Calculated properties

AuGaO2 [P6_3/mmc, #194] by rev-vdW-DF2 -> cell volume per atom 12.4 Å³ per atom
3C-SiC(110) surface, 6.2-Å-thick slab passivated with hydrogen by DFT-r2SCAN -> calculated bandgap 2.86 eV [experiment: bulk SiC (3C, F-43m): band gap 2.2 eV (298 K)]
PbP2O7 [P212121] by DFT-r2SCAN -> ε_∞ 3.26, lowest zone-centre optical mode frequency -56 1/cm, wavenumber of the highest vibrational mode at the Brillouin zone center with TO–LO splitting 1237 1/cm
ThFe4P12 [Im-3, #204] by DFT-r2SCAN -> density 5.83 g cm⁻³, formation energy with respect to competing phases -38 meV per atom, cohesive energy 4.44 eV per atom